Calculated properties

formula & theory & electric field gradient V$_{zz}$ at Li [×10²¹ V/m²] & electric field gradient V$_{zz}$ at Eu [×10²¹ V/m²] & electric field gradient V$_{zz}$ at H [×10²¹ V/m²] & H-site field-gradient asymmetry parameter & H quadrupolar coupling constant C$_Q$ (absolute value) [MHz] & highest H NQR frequency [MHz] \\
\hline
perovskite EuLiH$_3$ & DFT-r2SCAN & 0.00 & 0.00 & 0.21 & 0.00 & 0.014 & 0.011 \\